Calculated properties

- orthorhombic Sr3Au4Ga4 (space group Immm): DFT (r2SCAN) ρ × λ (worst axis) 31.9 ×10⁻¹⁶ Ω m²
- rhombohedral La12ScCo7 (space group R-3): DFT (r2SCAN) ρ × λ (worst axis) 40.4 ×10⁻¹⁶ Ω m²
- Nb3V3Ir2 (space group R32): DFT (r2SCAN) ρ × λ (worst axis) 14.2 ×10⁻¹⁶ Ω m²
- monoclinic Hf2Ti2C3 (space group C2/m): DFT (r2SCAN) ρ × λ (worst axis) 38.5 ×10⁻¹⁶ Ω m²
- tetragonal Ti5MoBi2 (space group I4/mmm): DFT (r2SCAN) ρ × λ (worst axis) 17.6 ×10⁻¹⁶ Ω m²
- monoclinic OsSi2 (osmium disilicide) (space group C2/m): DFT (r2SCAN) ρ × λ (worst axis) 234 ×10⁻¹⁶ Ω m²
- orthorhombic TaRhPt2 (space group Amm2): DFT (r2SCAN) ρ × λ (worst axis) 45.3 ×10⁻¹⁶ Ω m²
- monoclinic Mg5InGa (space group C2/c): DFT (r2SCAN) ρ × λ (worst axis) 17.3 ×10⁻¹⁶ Ω m²
- tetragonal NbCrPt2 (space group P4/mmm): DFT (r2SCAN) ρ × λ (worst axis) 10.8 ×10⁻¹⁶ Ω m², spin polarization of the current -34 %
- Sr3In8Ga3 (space group Immm): DFT (r2SCAN) ρ × λ (worst axis) 23.3 ×10⁻¹⁶ Ω m²
- hexagonal BaNi3Si2 (space group P6_3/mmc): DFT (r2SCAN) ρ × λ (worst axis) 74.9 ×10⁻¹⁶ Ω m²
- Y2AgO2 (space group I4/mmm): DFT (r2SCAN) ρ × λ (worst axis) 986 ×10⁻¹⁶ Ω m²